DFT results

1. BaErF$_{5}$ (space group C2/c): r²SCAN Er–F nearest-neighbor distance 2.20 angstrom, Ba–F nearest-neighbor distance 2.67 angstrom